Computed values

## Pm-3m LaAlO3(110) on Fm-3m CoSi2(110)
r2SCAN+rVV10 results
remark: this method missed its lab check
out-of-plane high-frequency dielectric constant of the film: 4.47